rev-vdW-DF2 predicts that GeAs₄Te₇ (space group P3̄m1) has a volume of 27.9 Å³ per atom.
r2SCAN meta-GGA gives α-Mg (-1.5% biaxial strain in the (0001) plane) a resistivity times mean free path, ρλ (in the basal plane) of 11.51 10⁻¹⁶ Ω m², a resistivity times mean free path, ρλ (along c) of 9.249 10⁻¹⁶ Ω m², an energy relative to the unstrained cell of 3.170 meV/atom and a mean in-plane stress, positive in tension of -1.247 GPa.